Simulation summary

Ge2ZrTiO6 (Pm) was studied in SOGGA11-X, where its theoretical smallest direct gap equals 5.897 eV.
Cs2TaNbO6 (Imm2) was studied in mBJ, where its theoretical smallest direct gap equals 5.244 eV.
Within hybrid DFT (HSE06), In2GaPSb2 (P-4m2) is found to have a theoretical smallest direct gap of 0.365 eV.
RaAuOF (P4/nmm) was studied in HSE12s, where its theoretical smallest direct gap equals 0.772 eV and its harmonic mean of the directional hole effective masses equals 0.956 m0.
CaPbP2O8 (C2/c) was studied in r2SCAN-L, where its theoretical smallest direct gap equals 1.592 eV.
Within hybrid DFT (HSE06), Cs2BiOF5 (I4mm) is found to have a theoretical smallest direct gap of 3.651 eV.
SrCa2Se3 (P-3m1) (on the lattice of SrCa2S3) was studied in hybrid DFT (HSE06), where its theoretical smallest direct gap equals 3.670 eV.
Ga4TaNb3O16 (C2) (uniaxial strain ε = -1.2% along [001]) was studied in DFT (r2SCAN), where its theoretical smallest direct gap equals 3.772 eV.
Within DFT (r2SCAN), BeZn4SeTe4 (Imm2) (+0.75% biaxial strain in the (001) plane) is found to have a theoretical smallest direct gap of 1.932 eV.
LiC2N3 (Cmcm) was studied in HSE06+D3(BJ), where its theoretical smallest direct gap equals 5.474 eV.
Within HSE06@PBE, a slab cut parallel to the (010) plane of KCNS (around 13 angstroms thick, outermost sulfur swapped out for oxygen) is found to have a theoretical smallest direct gap of 5.327 eV.
Within DFT (r2SCAN), CsHF (C2/m) (external pressure of 1.5 GPa) is found to have a theoretical smallest direct gap of 6.139 eV.